Calculated properties

Crystal & Symmetry & Theory & Remark & Result \\
\hline
Ni$_3$GeS$_4$ & C2 & DFT (r2SCAN) & - & m$_e$* 2.50 m_0 \\
Ba$_2$Pt$_6$ZnAs & C2/m & DFT (r2SCAN) & - & average Ba Bader charge 1.38 e; average Pt Bader charge -0.57 e; average Zn Bader charge 0.45 e; average As Bader charge 0.18 e \\
amorphous Fe-Co-B-Zr (28 at.% Co, 6 at.% B and 6 at.% Zr, balance Fe) & - & DFT (r2SCAN) & a learned potential made the glass & c$_v$ (harmonic, 500 K) 0.428 J/(g K); c$_v$ (harmonic, 600 K) 0.433 J/(g K) \\
LiTlZrBr$_6$ & P-31c & r2SCAN+rVV10 & - & highest Zr NQR frequency 0.903 MHz; principal component of the electric field gradient at the bromine site 13.7 ×10²¹ V/m²; η$_Q$(Br) 0.31; unsigned quadrupole coupling constant (QCC) of Br 102 MHz; highest Br NQR frequency 52.0 MHz \\